LuNiSn₄ [Cmmm]
functional: r2SCAN meta-GGA
energy above the ground-state hull: 68 meV atom⁻¹
cohesive energy per atom: 3.94 eV/atom
Fermi-level density of states: 0.37 per eV per atom
band-structure Sommerfeld coefficient γ_band: 5.28 mJ/(mol K²)
crystal density: 8.67 g/cm³
ΔEf with SOC: -0.269 eV/atom